{"formula": "orthorhombic Ni3Se", "sg": "Cmcm, No. 63", "xc": "PBEsol+DMFT", "Sommerfeld coefficient γ [mJ/(mol K²)]": 19.000}
{"formula": "triclinic VGaSe4", "sg": "P-1, No. 2", "xc": "PBEsol+DMFT", "Sommerfeld coefficient γ [mJ/(mol K²)]": 9.486}
{"formula": "orthorhombic Bi2Ru", "sg": "Pnnm, No. 58", "xc": "PBEsol+DMFT", "Sommerfeld coefficient γ [mJ/(mol K²)]": 2.001}
{"formula": "cubic GaRhRuSc", "sg": "F-43m, No. 216", "xc": "PBEsol+DMFT", "Sommerfeld coefficient γ [mJ/(mol K²)]": 6.628}
{"formula": "MoTiSe2Te2", "sg": "P2/m", "xc": "PBEsol+DMFT", "Sommerfeld coefficient γ [mJ/(mol K²)]": 12.768}
{"formula": "L10 RhV", "case": "P = 12 GPa", "xc": "PBEsol+DMFT", "Sommerfeld coefficient γ [mJ/(mol K²)]": 6.732}
{"formula": "trigonal VTaSiC3", "sg": "P3m1, No. 156", "xc": "PBEsol+DMFT", "Sommerfeld coefficient γ [mJ/(mol K²)]": 6.384}
{"formula": "Hf4RuAlC2", "sg": "P-6m2", "xc": "PBEsol+DMFT", "Sommerfeld coefficient γ [mJ/(mol K²)]": 10.088}
{"formula": "orthorhombic LiPdZr", "sg": "Fmm2, No. 42", "xc": "PBEsol+DMFT", "Sommerfeld coefficient γ [mJ/(mol K²)]": 6.369}
{"formula": "Rh2In2Sn", "sg": "P-3m1", "xc": "PBEsol+DMFT", "Sommerfeld coefficient γ [mJ/(mol K²)]": 5.255}
{"formula": "orthorhombic Mo2As2P", "sg": "Amm2, No. 38", "xc": "PBEsol+DMFT", "Sommerfeld coefficient γ [mJ/(mol K²)]": 3.560}
{"formula": "hexagonal Co2Si", "sg": "P63/mmc, No. 194", "xc": "PBEsol+DMFT", "Sommerfeld coefficient γ [mJ/(mol K²)]": 10.128}
{"formula": "tetragonal Ag4Cu4Ni", "sg": "I4/mmm, No. 139", "xc": "PBEsol+DMFT", "Sommerfeld coefficient γ [mJ/(mol K²)]": 9.801}
{"formula": "orthorhombic V2Hf2C3N", "sg": "Pmmm, No. 47", "xc": "PBEsol+DMFT", "Sommerfeld coefficient γ [mJ/(mol K²)]": 8.440}
{"formula": "monoclinic Ni4Pt5", "sg": "C2/m, No. 12", "case": "(001) face, 15.1-Å-thick slab", "xc": "PBEsol+DMFT", "Sommerfeld coefficient γ [mJ/(mol K²)]": 64.224}
{"formula": "FeTi2Si2", "sg": "Immm", "case": "+1.5% shear strain between [001] and [010]", "xc": "PBEsol+DMFT", "Sommerfeld coefficient γ [mJ/(mol K²)]": 10.740}